Simulation summary

r²SCAN run on Chevrel-phase Mo3S4, dilute limit of Al doping (remark: it replaces Mo) finished: ΔH_sol at saturation = 1.74 eV, solute relaxation volume = 3.6 Å³ per solute atom